[LDA] orthorhombic CsUAuSe3 (space group Cmcm, no. 63): net moment = 0.33 μB/atom
[r2SCAN] tetragonal MnNi15Zn4 (space group P4/mmm, no. 123): net moment = 0.53 μB/atom
[r2SCAN] AmZn3P3 (space group Cmcm): net moment = 0.00 μB/atom
[r2SCAN] orthorhombic Pr5W10Si10C3 (space group Cmmm, no. 65) (remark: 4f moments left out): net moment = 0.00 μB/atom